{"compound": "Ba3La2Sb4", "space_group": "R3", "method": "DFT (r2SCAN)", "cell volume V (hexagonal axes) [Å³]": 3170, "number of atoms in the cell": 81}
{"compound": "YCu₃V₄O₁₂", "space_group": "#12", "method": "r2SCAN+U", "unit cell volume [Å³]": 390.8, "number of formula units Z": 2}